Simulation summary

1. In4Ga3AlAs8 (P-4m2): PET-OMat-S (machine-learned potential) volume of the unit cell 425.7 Å³, number of atoms in the cell 16
2. Tl2HAsO4 (P1): r2SCAN meta-GGA volume of the unit cell 141.8 Å³, number of atoms in the cell 8
3. W3SiO8 (Immm): SOGGA volume of the unit cell 242.4 Å³, number of atoms in the cell 24
4. CaZnOS (P3m1): r2SCANh volume of the unit cell 68.88 Å³, number of atoms in the cell 4
5. cubic RbMnCl3: GGA-PBEsol volume of the unit cell (Z = 1) 121.4 Å³, volume per atom 24.29 Å³
6. C18H10Cl2O2Se2 (P2_1/c): rVV10 volume of the unit cell (Z = 2) 769.7 Å³
7. PbBi2O4 (P1): optB86b-vdW volume of the unit cell (56 atoms) 1018 Å³, volume per atom 18.17 Å³
8. TlBiTe2 (R3m): BLYP volume of the unit cell (hexagonal axes) 493.1 Å³, number of formula units Z 3
9. NiAl2O4 (Pnma): r2SCAN+U volume of the unit cell 271.6 Å³, number of formula units Z 4
10. SrLa2Sb2 (P4/mbm): r2SCAN+rVV10 volume of the unit cell (10 atoms) 336.6 Å³
11. CsBrF6 (R-3m): DFT-LDA volume of the unit cell (hexagonal axes, Z = 3) 398.2 Å³
12. InGaAl8Sb10 (Cm): GGA-PBE volume of the unit cell 1232 Å³, number of atoms in the cell 40
13. Ta2Nb3Te4 (Cm): HSE06 hybrid DFT volume of the unit cell (Z = 2) 385.9 Å³, volume per atom 21.44 Å³
14. CaAgP (P-62m): GGA-PBEsol volume of the unit cell (9 atoms) 172.0 Å³
15. Ta2TiSi3C6 (P3m1): HSE06 hybrid DFT volume of the unit cell (Z = 1) 144.0 Å³
16. Sn2SeTe (R-3m): DFT-LDA volume of the unit cell (hexagonal axes) 332.2 Å³, number of atoms in the cell 12